First-principles data

Q: What does DFT (r2SCAN) give for tetragonal ordered Mg0.4Cd0.6Te (#119) (remark: doubtful: two programs disagree under PBEsol)?
A: The directionally averaged linear coefficient of thermal expansion (CTE) at room temperature is 4.792 ×10⁻⁶ K⁻¹.